{"compound": "Lu4BiO4Br", "space_group": "Imma", "method": "r²SCAN", "volume of the conventional unit cell [Å³]": 728.0, "number of formula units Z": 4}
{"compound": "trigonal Ba1 Pt1 S6 Te1", "space_group": "#149", "method": "PBEsol", "volume of the conventional unit cell [Å³]": 232.6, "number of atoms in the cell": 9, "volume per atom [Å³]": 25.85}